Simulation summary

Sn3Hg4 in R-3m, No. 166, start: r²SCAN / G0W0@r2SCAN / τe at 2 eV (G₀W₀): 9.6 fs / G₀W₀ IMFP for 2 eV electrons: 10.9 nm / quasihole lifetime at 2 eV from one-shot GW: 9.1 fs / hot-hole inelastic mean free path λh at 2 eV from one-shot GW: 8.8 nm / G₀W₀ IMFP for 5 eV electrons: 3.4 nm
Al10Tc2Th in Cmcm, No. 63 / G0W0@r2SCAN / τe at 2 eV (G₀W₀): 10.3 fs / G₀W₀ IMFP for 2 eV electrons: 2.0 nm / G₀W₀ IMFP for 5 eV electrons: 0.6 nm / quasihole lifetime at 2 eV from one-shot GW: 5.9 fs / hot-hole inelastic mean free path λh at 2 eV from one-shot GW: 1.36 nm
Al2Si in P63/mmc / G0W0@r2SCAN / τe at 2 eV (G₀W₀): 12.4 fs / G₀W₀ IMFP for 2 eV electrons: 16.4 nm / G₀W₀ IMFP for 5 eV electrons: 3.3 nm / quasihole lifetime at 2 eV from one-shot GW: 9.6 fs / hot-hole inelastic mean free path λh at 2 eV from one-shot GW: 12.1 nm
GaCo5 in P-62m, No. 189 / G0W0@r2SCAN / τe at 2 eV (G₀W₀): 2.5 fs / G₀W₀ IMFP for 2 eV electrons: 1.95 nm / G₀W₀ IMFP for 5 eV electrons: 1.1 nm / quasihole lifetime at 2 eV from one-shot GW: 4.3 fs / hot-hole inelastic mean free path λh at 2 eV from one-shot GW: 0.6 nm
Ti2Si3 in Fmmm, No. 69 / G0W0@r2SCAN / τe at 2 eV (G₀W₀): 6.5 fs / G₀W₀ IMFP for 2 eV electrons: 1.8 nm / G₀W₀ IMFP for 5 eV electrons: 0.77 nm / quasihole lifetime at 2 eV from one-shot GW: 9.4 fs / hot-hole inelastic mean free path λh at 2 eV from one-shot GW: 3.3 nm